Calculated properties

orthorhombic SiHF3 (trifluorosilane) (No. 36) / SevenNet-0+D3(BJ) (machine-learned potential) / volume 16.3 Å^3/atom
monoclinic Mg2Zn2CdO5 (No. 8) / PBEsol / electron effective mass m* 0.21 m₀
tetragonal LiNi2P2 (No. 139) / r2SCAN / phosphorus electric field gradient (EFG) asymmetry parameter 0.00
monoclinic K2MnCr2S6 (No. 12) / r2SCAN / 3p-projected electron count per K site in the occupied bands 6.0 / DOS-weighted average of E − E_VBM over occupied K 3p states -13.94 eV / 3d-projected electron count per Mn site in the occupied bands 5.2 / DOS-weighted average of E − E_VBM over occupied Mn 3d states -3.40 eV / 3d-projected electron count per Cr site in the occupied bands 4.7 / DOS-weighted average of E − E_VBM over occupied Cr 3d states -1.95 eV
tetragonal NaLiCa2Lu2Si2O8F4 (No. 142) / r2SCAN / E_f -3.49 eV/atom
hexagonal Mn6Ge2B (No. 189), (11-20)-oriented surface, outermost layer 2 Mn, subsurface Ge2B and, on the other side, outermost layer Mn, subsurface 2 Mn / r2SCAN / averaged surface energy E_surf 1.61 J m-2 / half the trace of the mean surface stress tensor (tensile positive) 0.9 N/m
orthorhombic Ti6ZnAl5 (No. 65) / r2SCAN / elastic stiffness C44 117 GPa / elastic stiffness C55 118 GPa / elastic stiffness C66 86.1 GPa
PtSiSb (P21/c) / r2SCAN / ⟨q_Bader⟩(Pt) -1.27 e / ⟨q_Bader⟩(Si) 0.91 e / ⟨q_Bader⟩(Sb) 0.37 e
monoclinic BaAu2SnBi (No. 11), tin-119 Mössbauer spectra / r2SCAN+rVV10 / isomer shift (IS) at the Sn site relative to CaSnO3 or SnO2 1.89 mm/s / quadrupole splitting ΔE_Q of Sn -0.11 mm/s / V_zz at the Sn nucleus 1.15 ×10²¹ V/m² / tin electric field gradient (EFG) asymmetry parameter 0.90
orthorhombic PdPt2Cu (No. 65), (110)-oriented surface / r2SCAN / E_surf 1.64 J m-2
triclinic Na17Li3H2(CH3)2(CN2)8 (No. 1) / r2SCAN+rVV10 / shear modulus μ 22 GPa / Young's modulus E 57 GPa
hexagonal TaGe2 (tantalum digermanide) (No. 180) / r2SCAN / coefficient of thermal expansion (CTE) in the a direction at room temperature 10.0 ppm/°C / axial thermal expansivity (1/b)(db/dT) at room temperature 10.0 ppm/°C / axial thermal expansivity α_c at room temperature 8.6 ppm/°C